Calculated properties

tetragonal ordered Y₂Mg₀.₅Zn₀.₅ [#123] | r²SCAN | mean Bader charge (Mg): -1.00 e | mean Bader charge (Zn): -1.65 e
LaRhAuGe2 [P4/nmm] | r²SCAN | field gradient Vzz (La): 2.72 ×10²¹ V/m² | field gradient's asymmetry (La): 0.00 | quadrupole coupling size (La): 13.5 MHz | highest NQR line (La): 2.90 MHz
tetragonal lanthanum indium germanide LaIn₂Ge [#99] | r²SCAN | mean interband ε2 from 800 to 2500 nm: 27
orthorhombic molybdenum cobalt silicide MoCoSi [#63] | r²SCAN | bulk modulus: 281 GPa
cubic Ge(111)/tetragonal LuPO₄(100) | r2SCAN+rVV10 with HSE06 band edges | valence offset (film less substrate): 4.06 eV | conduction offset (film less substrate): -3.56 eV
orthorhombic Sb₂Sc₅Si₂ [#64] | r²SCAN | volume: 21.5 Å³/atom
NbW5 [Cmmm] | r²SCAN | formation energy: -0.05 eV/atom
RbK5Si6B18 [P3m1] | HSE | bulk modulus in HSE06: 100 GPa | shear modulus in HSE06: 89 GPa | Young's modulus in HSE06: 205 GPa